Simulation summary

Formula  Space group  Case  Functional  Surface energy σ [J/m²]
beta-Mn2V2O7  C2/m  (010) surface, ending in Mn over 2 O  r²SCAN+U  0.72